Calculated properties

r2SCAN+rVV10 run on LiReO₄ (space group Cmcm) finished: cell volume V (24 atoms) = 306.2 Å³
DFT-LDA run on TiGeO₄ (space group I-4) finished: cell volume V = 212.0 Å³, number of formula units Z = 2
r2SCAN+rVV10 run on Rb₂WSe₄ (space group Pnma) finished: cell volume V = 922.9 Å³, number of atoms in the cell = 28
PET-MAD-S 1.6 (machine-learned potential) run on TiNbSb (space group I4/mmm) finished: cell volume V (12 atoms) = 232.8 Å³